First-principles data

compound & symmetry & case & functional & remark & result \\
\hline
V4CrSi3 & I4/mcm & - & r2SCAN & - & volume dependence of the magnetic moment, ∂ln m/∂ln V 4.49; bulk modulus 191 GPa \\
CaFe$_{4}$Al$_{8}$ & I4/mmm & - & r2SCAN & - & vibrational Helmholtz energy A$_{vib}$ at 50 K 46 meV atom⁻¹; vibrational Helmholtz energy A$_{vib}$ at 100 K 45 meV atom⁻¹; vibrational Helmholtz energy A$_{vib}$ at 200 K 34 meV atom⁻¹; vibrational Helmholtz energy A$_{vib}$ at 298 K 15 meV atom⁻¹; vibrational Helmholtz energy A$_{vib}$ at 600 K -86 meV atom⁻¹; vibrational Helmholtz energy A$_{vib}$ at 1000 K -279 meV atom⁻¹ \\
(001)-oriented ScHfGe$_{2}$ surface & Amm2 & Sc-terminated, with Ge beneath & r2SCAN & - & E$_{vac}$ − E$_{F}$ 2.8 eV \\
Ca2MgSn & Fm-3m & - & r2SCAN & - & electron occupation of the 5s subshell per tin atom 1.7; occupied Sn 5s band center relative to the Fermi level -7.63 eV; electron occupation of the 5p subshell per tin atom 4.2; occupied Sn 5p band center relative to the Fermi level -2.29 eV \\
ordered Ru$_{2}$Si$_{0.5}$Ge$_{0.5}$ & Pmn2$_{1}$ & - & r2SCAN & - & formation energy -0.2 eV/atom \\
CaAg2Te2 & P-3m1 & on the lattice of SrAg2Te2 & WC & - & computed E$_{gap}$ 0.9 eV \\
IrS$_{2}$ & Pnma & holes & r2SCAN+SOC & The undoped crystal's own electrons and holes change the coefficient by 10 μV/K or more up to 10¹⁸ per cm³ at 600 K and up to 10²⁰ at 900 K, and the second set's often at heavier doping and lower temperature too. Those values hang on the gap, and on giving electrons and holes the same relaxation time. r2SCAN usually makes a gap too narrow. HSE06 gives these bands a gap of 1.11 eV & Seebeck coefficient at 600 K and a carrier concentration of 1e+18 cm⁻³ 392 uV/K; Seebeck coefficient at 600 K and a carrier concentration of 1e+19 cm⁻³ 503 uV/K; Seebeck coefficient at 600 K and a carrier concentration of 1e+20 cm⁻³ 314 uV/K; Seebeck coefficient at 600 K and a carrier concentration of 1e+21 cm⁻³ 126 uV/K \\
Sn3Sb2Se6 & P-3 & - & r2SCAN+rVV10 & - & shortest Sb–Se distance 2.63 Å; shortest Sn–Se distance 2.94 Å \\
zinc-blende GaAs & F$\bar{4}$3m & pair made of As-site C and the Ga vacancy & HSE06 & C_As–v_Ga(0) can rearrange into a lower defect; the host may rearrange around C_As–v_Ga(0); C_As–v_Ga can rearrange into a lower defect; v_Ga can rearrange into a lower defect & binding energy of the complex for E$_{F}$ at the VBM (isolated defects minus complex) 0.08 eV; binding energy of the complex for neutral defects (isolated defects minus complex) 0.08 eV \\
CsKPbBr$_{4}$ & I4mm & - & HSE06 & - & computed E$_{g}$^dir 2.87 eV; computed electronic band gap E$_{g}$ with SOC included 1.98 eV; computed spin-orbit-corrected direct band-gap energy 1.98 eV \\
Na2Hf3N4 & R-3m & - & r2SCAN & - & calculated density 8.25 g/cm^3; E$_{coh}$ 5.97 eV/atom; DOS at E$_{F}$ 0.18 per eV per atom \\
WIr$_{8}$ & I4/mmm & - & r2SCAN & metallic, and in good metals electrons carry most of the heat & K/μ 1.61; P-wave velocity V$_{P}$ 5.54 km s⁻¹; transverse wave speed c$_{T}$ 3.23 km s⁻¹; Debye velocity 3.59 km s⁻¹; θ$_{D}$ 439 K; κ$_{L}$,min 1.1 W/m·K \\